Simulation summary

Q: What does r2SCAN give for Sr2BN2F (Pnma)?
A: The unit cell volume (Z = 4) is 397.9 Å³.

Task: estimate the MS2 result for B2 cobalt monoaluminide.
Answer: unit cell volume (2 atoms) 22.84 Å³

Q: What does r2SCAN give for V9Mn8Fe2 (R3)?
A: The unit cell volume (hexagonal axes, 114 atoms) is 1501 Å³ and the volume per atom is 13.17 Å³.

Q: What does MACE-MPA-0 (machine-learned potential) give for LuWO4 (Cmmm)?
A: The unit cell volume is 156.7 Å³ and the number of atoms in the cell is 12.

Task: estimate the r2SCAN result for Ca2Si3 (Cmcm).
Answer: unit cell volume (20 atoms) 435.4 Å³

Q: What does PET-OMat-S (machine-learned potential) give for HfCuSi (P63/mmc)?
A: The unit cell volume (6 atoms) is 93.38 Å³ and the volume per atom is 15.56 Å³.

Task: estimate the r²SCAN+D3(BJ) result for orthorhombic mercury oxide (remark: doubtful: two programs disagree under rev-vdW-DF2).
Answer: unit cell volume (8 atoms) 129.8 Å³

Q: What does r²SCAN+rVV10 give for LiCd2GaTe4 (I-42m)?
A: The unit cell volume is 512.6 Å³ and the number of formula units Z is 2.

Task: estimate the r2SCAN result for La2MgNi2Al3 (Cm).
Answer: unit cell volume 324.6 Å³ and number of formula units Z 2

Q: What does PBE+D3(BJ) give for rubidium magnesium trichloride (P63/mmc)?
A: The unit cell volume is 265.9 Å³, the number of formula units Z is 2 and the volume per atom is 26.59 Å³.

Task: estimate the r²SCAN+rVV10 result for Nb2Se (C2/m).
Answer: unit cell volume 445.4 Å³ and number of formula units Z 8

Q: What does r²SCAN+rVV10 give for InSnTe (R-3m)?
A: The unit cell volume (hexagonal axes) is 639.0 Å³ and the number of atoms in the cell is 18.